Computed values

Pt$_3$Y$_4$ (R-3, #148) was studied in r²SCAN, where its worst-axis ρ$_{0λ}$ equals 34.2 ×10⁻¹⁶ Ω m². Au$_2$AgSc (Pmmn, #59) was studied in r²SCAN, where its elastic modulus c$_{11}$ equals 198 GPa, its elastic modulus c$_{12}$ equals 92.5 GPa, its elastic modulus c$_{13}$ equals 81.3 GPa, its elastic modulus c$_{22}$ equals 130 GPa, its elastic modulus c$_{23}$ equals 111 GPa and its elastic modulus c$_{33}$ equals 201 GPa. Zn$_3$IrLa$_2$ (Cm, #8) was studied in r²SCAN, where its average volume per atom equals 21 Å3/atom. Within r2SCAN+U+rVV10, VMg$_5$Cl$_{12}$ (C2/m, #12) is found to have a minimum magnesium–chlorine bond distance d$_{min}$ of 2.50 Å and a minimum vanadium–chlorine bond distance d$_{min}$ of 2.50 Å.